Q: What does PET-MAD-S 1.6 (machine-learned potential) give for GaAl2Br9 (P-3m1)?
A: The volume of the conventional unit cell is 385.5 Å³, the number of formula units Z is 1 and the volume per atom is 32.13 Å³.

Task: estimate the DFT-r2SCAN result for CuNiS4 (P21/c).
Answer: volume of the conventional unit cell (Z = 2) 187.8 Å³ and volume per atom 15.65 Å³

Q: What does r²SCAN+rVV10 give for InGaO3 II?
A: The conventional cell volume is 114.6 Å³ and the number of atoms in the cell is 10.

Task: estimate the rVV10 result for VWSe2Te2 (P-6m2).
Answer: conventional cell volume (Z = 1) 142.8 Å³

Task: estimate the DFT-HSE06 result for AgInPo2 (I-42d).
Answer: conventional cell volume (16 atoms) 600.3 Å³

Q: What does DFT-r2SCAN give for Sc2TiPt3 (Immm)?
A: The unit cell volume is 210.6 Å³ and the number of atoms in the cell is 12.

Q: What does DFT-PBEsol give for HfIrCuAl (F-43m)?
A: The cell volume is 241.7 Å³ and the number of formula units Z is 4.

Task: estimate the DFT-PBE result for Ru2Cu (Fm-3m).
Answer: volume of the conventional unit cell 181.0 Å³, number of atoms in the cell 12 and volume per atom 15.08 Å³

Task: estimate the DFT-PBEsol result for BaGa2SiN4 (I-42m).
Answer: unit-cell volume 204.9 Å³, number of atoms in the cell 16 and volume per atom 12.81 Å³

Q: What does DFT-r2SCAN give for Ir3Si2 (P-3m1)?
A: The unit-cell volume (5 atoms) is 70.55 Å³.

Q: What does DFT-r2SCAN give for EuOs4Si2P2 (I4/mmm)?
A: The unit-cell volume (Z = 2) is 266.4 Å³.

Q: What does TPSS give for Os2SiGe (P21)?
A: The cell volume V is 111.9 Å³, the number of atoms in the cell is 8 and the volume per atom is 13.99 Å³.

Task: estimate the vdW-DF2 result for YInO3 (P63cm).
Answer: conventional cell volume 451.7 Å³ and number of formula units Z 6

Q: What does DFT-r2SCAN give for Ba13W10O39 (R-3m)?
A: The unit cell volume (hexagonal axes, 186 atoms) is 2580 Å³ and the volume per atom is 13.87 Å³.

Task: estimate the DFT-r2SCAN result for TmHF2 (Pnma).
Answer: unit cell volume (Z = 4) 181.6 Å³

Task: estimate the TPSSh result for Au2MgSiTe4 (I-4).
Answer: cell volume V 490.5 Å³, number of atoms in the cell 16 and volume per atom 30.66 Å³

Q: What does MS1 give for CaHf2Ir2 (Fmmm)?
A: The cell volume V is 431.7 Å³ and the number of formula units Z is 4.

Q: What does MACE-MPA-0 (machine-learned potential) give for MgAl5 (P2/m)?
A: The volume of the unit cell (6 atoms) is 104.0 Å³.

Q: What does DFT-PBE give for GaTa4Te4Se4 (F-43m)?
A: The unit cell volume is 1337 Å³ and the number of atoms in the cell is 52.

Task: estimate the CHGNet 0.3.0+D3(BJ) (machine-learned potential) result for In4Se3S (R3m).
Answer: unit cell volume (hexagonal axes, 24 atoms) 678.6 Å³

Task: estimate the DFT-PBE result for ScAlO3 (R32).
Answer: volume of the unit cell (hexagonal axes) 310.2 Å³ and number of formula units Z 6

Task: estimate the BEEF-vdW result for Hf4S5Se3 (Pm).
Answer: conventional cell volume 305.9 Å³ and number of formula units Z 1

Q: What does DFT-r2SCAN give for LaAg3 (Cmcm)?
A: The unit-cell volume is 361.3 Å³ and the number of formula units Z is 4.

Task: estimate the r²SCAN+rVV10 result for SrMgP2O7 (P21).
Answer: conventional cell volume 277.2 Å³ and number of formula units Z 2

Q: What does DFT-HSE06 give for Ta5Ru (Cmmm)?
A: The cell volume (Z = 2) is 205.5 Å³ and the volume per atom is 17.12 Å³.

Q: What does SevenNet-0 (machine-learned potential) give for Pb3Sn2S2Se3 (R-3m)?
A: The volume of the conventional unit cell (hexagonal axes, Z = 3) is 839.1 Å³ and the volume per atom is 27.97 Å³.

Q: What does PET-OMat-S (machine-learned potential) give for FeZnB8 (C2/m)?
A: The unit cell volume (Z = 2) is 163.1 Å³.

Q: What does DFT-r2SCAN give for Zr4Au2C3 (P4/mmm)?
A: The unit cell volume is 138.5 Å³, the number of atoms in the cell is 9 and the volume per atom is 15.39 Å³.

Task: estimate the MACE-MPA-0 (machine-learned potential) result for normal spinel Mg2SnO4 (Fd-3m).
Answer: volume of the unit cell 650.8 Å³ and number of atoms in the cell 56

Q: What does DFT-r2SCAN give for TaNiH3 (Cmcm)?
A: The cell volume V (20 atoms) is 141.2 Å³.

Q: What does MACE-MPA-0 (machine-learned potential) give for Cd3S2Se (I-4m2)?
A: The conventional cell volume is 330.5 Å³ and the number of atoms in the cell is 12.

Q: What does DFT-PBE give for MgLa2O4 (I4/mmm)?
A: The unit cell volume (14 atoms) is 196.1 Å³.